Computed values

Task: estimate the r²SCAN result for Ca3Y5Cu2Zn2 (P4/mmm).
Answer: conventional cell volume 328.8 Å³ and number of atoms in the cell 12

Q: What does r2SCAN+rVV10 give for AuAgSb$_{2}$Te$_{2}$ (Cc)?
A: The unit cell volume (24 atoms) is 665.3 Å³ and the volume per atom is 27.72 Å³.

Task: estimate the r²SCAN result for wolframite-type scandium orthoniobate.
Answer: volume of the unit cell 139.7 Å³ and number of formula units Z 2

Task: estimate the MACE-MPA-0 (machine-learned potential) result for ordered CuSn$_{0.5}$Ge$_{0.5}$P$_{2}$ (I-4).
Answer: cell volume V 328.0 Å³ and number of atoms in the cell 16

Q: What does r2SCAN+rVV10 give for In2Te2Se (R-3m)?
A: The cell volume V (hexagonal axes) is 441.3 Å³ and the number of formula units Z is 3.

Q: What does r²SCAN give for Cu3FeS8 (R-3)?
A: The cell volume (hexagonal axes) is 550.4 Å³ and the number of formula units Z is 3.

Task: estimate the rev-vdW-DF2 result for PbSi$_{3}$C$_{3}$Sn (P3m1).
Answer: conventional cell volume 122.1 Å³ and number of atoms in the cell 8

Q: What does r²SCAN give for Zr2Pt2InBi (I-42d)?
A: The unit cell volume is 535.2 Å³ and the number of formula units Z is 4.

Q: What does PBEsol give for Hg$_{2}$Mg$_{4}$Te$_{3}$S$_{3}$ (P1)?
A: The unit cell volume is 337.9 Å³ and the number of atoms in the cell is 12.

Task: estimate the revPBE result for ThCr2Si2-type LaCo2Si2 (I4/mmm).
Answer: unit-cell volume (Z = 2) 164.7 Å³

Q: What does HSEsol give for ordered Cd$_{0.4}$Hg$_{0.4}$Zn$_{0.2}$Te (R3m)?
A: The unit cell volume (hexagonal axes) is 982.0 Å³ and the number of atoms in the cell is 30.

Q: What does PBEsol+D3(BJ) give for Zn$_{2}$CdSSe$_{2}$ (I-4m2)?
A: The cell volume V is 267.7 Å³ and the number of formula units Z is 2.

Task: estimate the r2SCAN+rVV10 result for HgIn2HfBr6 (P1).
Answer: unit cell volume (10 atoms) 312.8 Å³

Task: estimate the r²SCAN result for K2SrBr3Cl (Pnnm).
Answer: conventional cell volume 998.5 Å³ and number of formula units Z 4

Q: What does LDA give for GaSrSO$_{2}$ (P4/mmm)?
A: The unit cell volume (5 atoms) is 73.02 Å³ and the volume per atom is 14.60 Å³.

Task: estimate the r2SCAN+SOC result for Hf2V3Rh (R-3m).
Answer: volume of the unit cell (hexagonal axes, 18 atoms) 289.6 Å³ and volume per atom 16.09 Å³